First-principles data

Task: estimate the HSE06 result for CsAgRhF6 (P312).
Answer: max abs(m) in Rh atomic spheres 0.62 Bohr magnetons

Task: estimate the HSE06 result for KBa$_{3}$IrO$_{6}$ (R$\bar{3}$c, No. 167).
Answer: max abs(m) in Ir atomic spheres 0.89 Bohr magnetons and max abs(m) in O atomic spheres 0.19 Bohr magnetons

Q: What does HSE06 give for NaHg2UCl6 (Fm-3m)?
A: The max abs(m) in U atomic spheres is 1.07 Bohr magnetons.

Task: estimate the HSE06 result for BaZnCrF7 (P21/c).
Answer: max abs(m) in Cr atomic spheres 2.40 Bohr magnetons